Calculated properties

compound; symmetry; method; result
Hg7S5Te2; R3m, no. 160; PBEsol; cell volume (hexagonal axes, 42 atoms) 1167 Å³
BaCuBSe3; C2/m, no. 12; PBEsol; "cell volume (24 atoms) 561.9 Å³; volume per atom 23.41 Å³"
CaPb2Hf3O9; Cmmm, no. 65; r²SCAN; "cell volume 413.8 Å³; number of atoms in the cell 30; volume per atom 13.79 Å³"
Tl3CeAc2Te6; C2/m, no. 12; r2SCAN+rVV10; cell volume (24 atoms) 929.0 Å³
Ti2CrN; P-3m1, no. 164; PET-OMat-S (machine-learned potential); "cell volume 100.0 Å³; number of atoms in the cell 8; volume per atom 12.51 Å³"
Pt2AuIn; P4/mmm, no. 123; MACE-MPA-0 (machine-learned potential); "cell volume 68.73 Å³; number of formula units Z 1; volume per atom 17.18 Å³"
FeNi; I41/amd, no. 141; r²SCAN; "cell volume 89.92 Å³; number of atoms in the cell 8"
ordered SnSe0.5Te0.5; Cm, no. 8; LDA; "cell volume 219.6 Å³; number of atoms in the cell 8"
ScPd5Te; P4/mmm, no. 123; r²SCAN; "cell volume 122.1 Å³; number of atoms in the cell 7"
Ca3As2P; P-62m, no. 189; LDA; "cell volume 287.5 Å³; number of formula units Z 2"
ErYO2(SeO4); P-1, no. 2; r2SCAN+rVV10; "cell volume 228.1 Å³; number of atoms in the cell 18"
BiTa3O9; Pc, no. 7; HSE06; "cell volume (Z = 2) 335.7 Å³; volume per atom 12.91 Å³"